DFT results

SnVF4 [P2_1/c, monoclinic] by r2SCAN+U+rVV10 → unit cell volume (24 atoms) 343.4 Å³